InGaAlTe₄ (space group No. 82) | r²SCAN-L (remark: doubtful: it relaxed to a cell whose proportions differ from the given one's by over 8%) | cell volume (Z = 2) 484.9 Å³ | volume per atom 34.64 Å³
CdHgPCl (space group No. 160) | PET-MAD-S 1.6+D3(BJ) (machine-learned potential) | unit cell volume (hexagonal axes, Z = 3) 328.0 Å³